Crystal  Space group  Theory  Result
Mn₃S₄  P1̄, No. 2  r²SCAN  pressure coefficient of the band gap dE_g/dP -77.6 meV/GPa; theoretical change in band gap per unit volumetric strain 4.11 eV; theoretical logarithmic volume derivative of the minimum direct bandgap 2.85 eV; normalized volume derivative of the magnetic moment, (V/M)(dM/dV) 0.27; bulk modulus under hydrostatic loading 53.0 GPa
NiO₁₀P₂V₂  P2₁/c, No. 14  r²SCAN+U  pressure coefficient of the band gap dE_g/dP -23.1 meV/GPa; theoretical change in band gap per unit volumetric strain 2.17 eV; theoretical logarithmic volume derivative of the minimum direct bandgap 1.98 eV; normalized volume derivative of the magnetic moment, (V/M)(dM/dV) 0.17; bulk modulus under hydrostatic loading 93.6 GPa
C₂₀H₁₇N₃O₃  P1, No. 1  r²SCAN+rVV10  pressure coefficient of the band gap dE_g/dP 78.0 meV/GPa; theoretical change in band gap per unit volumetric strain -0.93 eV; theoretical logarithmic volume derivative of the minimum direct bandgap -1.10 eV; bulk modulus under hydrostatic loading 12.0 GPa
SrLaMo2O8  I-4  r²SCAN+U  pressure coefficient of the band gap dE_g/dP -10.8 meV/GPa; theoretical change in band gap per unit volumetric strain 0.99 eV; theoretical logarithmic volume derivative of the minimum direct bandgap 0.80 eV; normalized volume derivative of the magnetic moment, (V/M)(dM/dV) 0.08; bulk modulus under hydrostatic loading 91.6 GPa
Bi₂MgNi₂Ti  I4̄2d, No. 122  r²SCAN  pressure coefficient of the band gap dE_g/dP 4.0 meV/GPa; theoretical change in band gap per unit volumetric strain -0.40 eV; theoretical logarithmic volume derivative of the minimum direct bandgap -0.01 eV; bulk modulus under hydrostatic loading 99.4 GPa
Cu₃PS₂Se₂  Pmn2₁, No. 31  r²SCAN  pressure coefficient of the band gap dE_g/dP 50.0 meV/GPa; theoretical change in band gap per unit volumetric strain -3.93 eV; theoretical logarithmic volume derivative of the minimum direct bandgap -3.93 eV; bulk modulus under hydrostatic loading 78.6 GPa
Cl₇Cs₃Mg₂  I4/mmm, No. 139  r²SCAN+rVV10  pressure coefficient of the band gap dE_g/dP 163 meV/GPa; theoretical change in band gap per unit volumetric strain -4.68 eV; theoretical logarithmic volume derivative of the minimum direct bandgap -4.52 eV; bulk modulus under hydrostatic loading 28.7 GPa
C2H8CaO6P2  C2/c  r²SCAN+rVV10  pressure coefficient of the band gap dE_g/dP 182 meV/GPa; theoretical change in band gap per unit volumetric strain -3.23 eV; theoretical logarithmic volume derivative of the minimum direct bandgap -3.89 eV; bulk modulus under hydrostatic loading 17.8 GPa